formula & symmetry & functional & remark & cell volume V (4 atoms) [Å³] & volume per atom [Å³] \\
\hline
Mn3Pb & Pm-3m & MS-PBEl & not the ground state & 68.89 & 17.22 \\